Simulation summary

Formula, Space group, Functional, Remark, Result, expt.
tetragonal Ca₂IrGa₁₂, P4/mmm, r²SCAN, -, hull distance 17 meV atom⁻¹; cohesive energy Ec 3.40 eV per atom; DOS(EF) 0.29 per eV per atom; unenhanced Sommerfeld coefficient γ 10.1 mJ/(mol K²); ρ 6.39 g/cm3; SOC-corrected formation energy -0.375 eV per atom, -
orthorhombic Ruddlesden–Popper La₄Ni₃O₁₀, Cmce, r²SCAN, -, hull distance 0.0 meV atom⁻¹; cohesive energy Ec 6.11 eV per atom; DOS(EF) 0.11 per eV per atom; unenhanced Sommerfeld coefficient γ 4.6 mJ/(mol K²); ρ 7.15 g/cm3, "La4Ni3O10 (Fmmm): density 7.16 g/cm³ (powder, 298 K, from literature cell parameters, X-ray density)"
tetragonal V₃O₇, I4/mmm, r2SCAN+U, -, hull distance 9 meV atom⁻¹; DOS(EF) 0.07 per eV per atom; unenhanced Sommerfeld coefficient γ 1.6 mJ/(mol K²); ρ 3.78 g/cm3, V3O7 (C2/c): density 3.58 g/cm³
Tl2Ba2CaCu2O8, I4/mmm, r²SCAN, -, hull distance 29 meV atom⁻¹; cohesive energy Ec 4.40 eV per atom; DOS(EF) 0.08 per eV per atom; unenhanced Sommerfeld coefficient γ 3.0 mJ/(mol K²); ρ 7.07 g/cm3; SOC-corrected formation energy -1.674 eV per atom, density 7.46 g/cm³
amorphous Ge29Si18Se53, -, r2SCAN+rVV10, a learned potential made the glass, vibrational entropy (300 K) 4.41 k_B per atom; E_ZPE 33.6 meV atom⁻¹, -
tetragonal Y₂Pt₅Cu₂Zn, P4/mbm, r²SCAN, -, hull distance 36 meV atom⁻¹; cohesive energy Ec 5.43 eV per atom; DOS(EF) 0.34 per eV per atom; unenhanced Sommerfeld coefficient γ 8.0 mJ/(mol K²); ρ 13.52 g/cm3; SOC-corrected formation energy -0.809 eV per atom, -
tetragonal IrNi₄, I4/m, PBEsol+DMFT, -, Sommerfeld coefficient 36.145 mJ/(mol K²), -
orthorhombic Ag₃VSe₄, Imm2, PBEsol+DMFT, -, Sommerfeld coefficient 12.592 mJ/(mol K²), -
hexagonal EuMgZn, P-62m, r²SCAN, -, hull distance 2 meV atom⁻¹; cohesive energy Ec 2.01 eV per atom; DOS(EF) 0.90 per eV per atom; unenhanced Sommerfeld coefficient γ 6.39 mJ/(mol K²); ρ 5.29 g/cm3, -
monoclinic Sc₂Zn₃In₃, Pm, r²SCAN, -, hull distance 76 meV atom⁻¹; cohesive energy Ec 2.77 eV per atom; DOS(EF) 0.33 per eV per atom; unenhanced Sommerfeld coefficient γ 6.24 mJ/(mol K²); ρ 6.75 g/cm3, -
tetragonal Nb₄Ru₄Ir₅, I4/m, r²SCAN, -, hull distance 84 meV atom⁻¹; cohesive energy Ec 7.08 eV per atom; DOS(EF) 0.55 per eV per atom; unenhanced Sommerfeld coefficient γ 17.0 mJ/(mol K²); ρ 14.71 g/cm3; SOC-corrected formation energy -0.419 eV per atom, -
amorphous 36.6Al₂O₃–47.3ZrO₂–16La₂O₃ (mol%), -, r2SCAN+rVV10, a learned potential made the glass, vibrational entropy (300 K) 2.15 k_B per atom; E_ZPE 74.7 meV atom⁻¹, -